Calculated properties

| crystal | symmetry | case | functional | remark | result | experiment |
|---|---|---|---|---|---|---|
| CdI2-type HfTe2 (0001) surface | - | Te-terminated, with Hf beneath | r2SCAN+rVV10 | - | WF 4.9 eV | - |
| Zn3Cd2HgTe6 | P3m1 | - | HSE06 | - | minimum optical phonon frequency ω_min at the Γ point (imaginary modes negative) 19.33 1/cm | - |
| cubic NiSi2(110)/cubic GeTe(100) contact | - | - | r2SCAN+rVV10 with HSE06 band edges | this method failed a lab check: a barrier's change between two metals on one substrate | electron injection barrier 0.49 eV; hole injection barrier -0.21 eV | - |
| SnAl4S7 | Pc | - | r2SCAN | - | cv at 298 K 0.565 J g⁻¹ K⁻¹ | - |
| Ca8As5Br | I-4 | - | r2SCAN+rVV10 | - | electron occupation of the 4s subshell per arsenic atom 1.8; occupied As 4s band center relative to the valence band maximum -9.56 eV; electron occupation of the 4p subshell per arsenic atom 5.0; occupied As 4p band center relative to the valence band maximum -1.46 eV; electron occupation of the 4p subshell per bromine atom 5.7; occupied Br 4p band center relative to the valence band maximum -5.42 eV | - |
| TbLiO2 | Pnma | at 300 K | r2SCAN | - | 50% thermal conductivity accumulation frequency at 100 nm grain size 80 1/cm; 90% thermal conductivity accumulation frequency at 100 nm grain size 224 1/cm | - |
| HgCsAsO4 | P21/m | - | r2SCAN | - | E above hull 15 meV/atom; cohesive energy per atom 3.51 eV/atom; crystallographic density Dx 5.85 g/cm^3; formation energy E_f calculated with spin–orbit coupling (SOC) -1.306 eV/atom | - |
| YVO4 | I41/amd | +1% uniaxial strain along [001] | r2SCAN | - | a 7.110 Å; length of lattice vector c 6.359 Å; crystallographic density Dx 4.212 g/cm^3; mean nearest-neighbor separation 1.810 Å; shortest V–neighbor distance in the first coordination shell 1.713 Å; maximum distance from V to its first-shell neighbors 1.713 Å | unstrained YVO4 (I41/amd): density = 4.22 g/cm³ (298 K); unstrained YVO4 (wakefieldite, I41/amd): a = 7.105, c = 6.29 Å |
| Mo2W3Ta2 | R-3m | - | r2SCAN | - | electronic DOS at the Fermi energy 0.39 per eV per atom | - |
| Ba(ClO3)2·H2O | C2/c | holes | r2SCAN + spin-orbit coupling | The holes are so heavy that they may hop rather than move in bands, which the calculation assumes | maximum power factor per unit relaxation time (PF/τ) at 300 K 12 ×10¹⁰ W/(m K² s); maximum power factor per unit relaxation time (PF/τ) at 600 K 12 ×10¹⁰ W/(m K² s); maximum power factor per unit relaxation time (PF/τ) at 900 K 11 ×10¹⁰ W/(m K² s) | - |
| Y6MoSb2 | P-62m | (10-10) surface, 21.0 Å film | PBEsol+DMFT | - | maximum dynamically screened moment of a d shell in the paramagnetic state 0.077 μ_B; largest instantaneous d-shell magnetic moment 1.829 μ_B; quasiparticle mass enhancement 1.012 | - |
| La6PSe5 | C2/m | - | r2SCAN+rVV10 | - | reflectance dip wavelength 590 nm; dip reflectance 11 % | - |
| HfRb2Ge3O9 | P63/m | - | r2SCAN | - | atomic volume 16 Å^3/atom | - |
| Cd3CaRb4F12 | Im-3m | - | r2SCAN | - | formation enthalpy -3.0 eV/atom | - |
| Zn2Na2Se3 | C2/c | - | r2SCAN+rVV10 | - | formation enthalpy -1.0 eV/atom | - |
| GdCsTe4 | P4/nbm | - | r2SCAN+rVV10 and PBEsol | - | optical permittivity ε_opt 11.1; phonon contribution to the static permittivity 2.91; refr. index 3.33; linear birefringence 1.489; R (below Eg) 0.290; electronic dipole polarizability 41.1 Å³ per formula unit | - |